DFT results

Formula	Symmetry	Case	Functional	Remark	Result
SrNi2SnSb	P4/nmm	119Sn Mössbauer spectrum	r²SCAN	-	Sn isomer shift relative to CaSnO3 or SnO2 1.76 mm/s; ΔEQ(Sn) 1.08 mm/s; main component Vzz of the EFG tensor at Sn -13.1 ×10²¹ V/m²; EFG asymmetry parameter η at the Sn site 0.00
MnNiCu2	I4/mmm	-	HISS	-	lowest zone-center optical phonon frequency (negative if imaginary) 157.7 cm-1
NaBr·H2O	Pmma	-	r2SCAN+rVV10 shifted to the HSE06 gap	-	direct absorption edge (α = 1 μm⁻¹) 5.72 eV; calculated onset–gap separation (E_onset − E_gap) 0.14 eV; direct absorption edge (α = 10 μm⁻¹) 6.36 eV; direct optical absorption coefficient α at λ = 589 nm 0.00 per μm; ideal solar cell efficiency η (thickness L = 0.5 μm, direct absorption) 0.0 %
stannite Cu2CdSnSe4	-	+4.5% axial strain in the [001] direction	r²SCAN	-	lowest zone-center optical phonon frequency (negative if imaginary) 50.27 cm-1
tungsten disilicide/gallium phosphide (001) stack	-	-	r2SCAN with HSE06 band edges	this method failed a lab check: a barrier's change between two contacts on one III–V crystal; this method failed a lab check: a barrier's change between two nitrides or other such compounds on Si or Ge	n-SBH 1.24 eV; p-SBH 0.997 eV
C20H36N4O4P2S4	P-1	-	r2SCAN+rVV10 shifted to the HSE06 gap	-	index of refraction at 589 nm for light polarized 46° from the c-axis 1.61; index of refraction at 589 nm for light polarized 55° from the c-axis 1.82; n(589 nm) at 37° from the a axis 1.95
Ta2MoOs	Fm-3m	-	r²SCAN	-	density 16.60 g/cm³; E_hull (compound itself excluded from the hull) -85 meV/atom; cohesive energy (E_coh) 7.87 eV per atom; D(EF) 0.25 per eV per atom
C20H22AuF6N2O6Sb	P-1	-	r2SCAN+rVV10	-	shortest H–C bond length 1.08 Å; shortest N–C bond length 1.16 Å; shortest C–O bond length 1.33 Å; NN C–C separation 1.38 Å; shortest Sb–F bond length 1.89 Å; shortest N–Au bond length 1.93 Å
WC-type RuB	-	-	r²SCAN	-	average volume per atom 10 A^3/atom
AgIn2AsSe2	I-4m2	-	PET-OMAD-S (machine-learned potential)	-	average volume per atom 28 A^3/atom
NdCdGa	P-62m	-	r²SCAN	-	bulk modulus B 68 GPa
Ba2P6O17	P2_1	(001) face, a half layer of O termination above O, a half layer of P, O, O, a half layer of O and O, from the bulk band edges	r²SCAN	-	CBM depth below vacuum 2.4 eV
LaAu2Ag2	I4/mmm	-	SevenNet-0 (machine-learned potential)	-	average volume per atom 23 A^3/atom
Rb2B4O7	P-1	-	r²SCAN	-	shortest B–O bond length 1.36 Å; shortest Rb–O bond length 2.75 Å
CuInSe2	Pbam	-	r2SCAN+rVV10	-	area-averaged γ of the equilibrium crystal shape (ECS) 0.43 J m⁻²; area fraction of the dominant facet family in the Wulff shape 48 %; particle flatness (Wulff model) 2.14; elongation of the Wulff shape 1.18; sphericity of the Wulff shape 0.81; energy of formation for a particle 5 nanometres in size -0.424 eV per atom
YIn(BO3)2	R-3	-	Slack's formula on r2SCAN's elastic constants	-	κ_lat at 300 K from Slack's equation 7.3 W m⁻¹ K⁻¹
S in place of As at the interface of TiN(001) on In0.5Ga0.5As(001)	-	0.72×10¹⁴ per cm²	r²SCAN	the Fermi level reaches a band edge; an idealized interface; this method failed its lab check on Si and Ge	ΔSBH for electrons (doped − undoped) 0.15 eV
Sr3GeO(100) on tetragonal barium titanate (110)	-	-	r2SCAN+rVV10	-	interfacial work of separation 1.09 J m⁻²; closest atomic contact across the interface 2.44 Å
YZr5N4	C2/m	-	r²SCAN	-	bulk modulus B 178 GPa
La2CoCuAu	Cmcm	-	r²SCAN	-	Cu 3d orbital occupancy per atom 9.7; EF-referenced center of mass of the occupied Cu 3d partial DOS -3.10 eV; Au 5d orbital occupancy per atom 9.6; EF-referenced center of mass of the occupied Au 5d partial DOS -5.09 eV
ordered W0.25Mo0.75	Immm	at the lattice parameters of TiMo3	HSE03	-	lowest zone-center optical phonon frequency (negative if imaginary) 134.0 cm-1
TiTa4Mn5	P4/mmm	-	r²SCAN	-	magnetization 0.023 T; spin polarization at the Fermi level -47 %
GdTiO3	Pnma	-	r²SCAN	-	Gd local moment 6.80 Bohr magnetons; Ti local moment -0.62 Bohr magnetons
SrCu2SiS4	P-42c	-	r²SCAN	-	direction-averaged hole mass mh (harmonic mean) 1.559 m_0; total energy with respect to the I-42m-ordered phase 153.1 meV/atom